Simulation summary

Ga2In2AsPSb2 (Pm); PET-OMat-S+D3(BJ) (machine-learned potential); volume of the conventional unit cell: 223.2 Å³; number of formula units Z: 1
NbPd4Cu5 (P-1); DFT-r2SCAN; unit cell volume: 135.4 Å³; number of atoms in the cell: 10; volume per atom: 13.54 Å³
M'-type YTaO4; CHGNet 0.3.0 (machine-learned potential); volume of the conventional unit cell: 152.6 Å³; number of formula units Z: 2; volume per atom: 12.72 Å³
Cs3Sc2H9 (R-3c); DFT-r2SCAN; cell volume (hexagonal axes): 1630 Å³; number of formula units Z: 6
Nb5Ge3 (I4/mcm); DFT-r2SCAN; volume of the unit cell (32 atoms): 533.1 Å³; volume per atom: 16.66 Å³
C17H15ClCuN2O2 (P-1); r2SCAN+rVV10; volume of the conventional unit cell: 733.4 Å³; number of atoms in the cell: 76
Th3As4 (I-43d); r2SCAN+rVV10; conventional cell volume (Z = 4): 698.3 Å³; volume per atom: 24.94 Å³
ZrSiC2 (R3m); BLYP; volume of the unit cell (hexagonal axes): 167.3 Å³; number of atoms in the cell: 12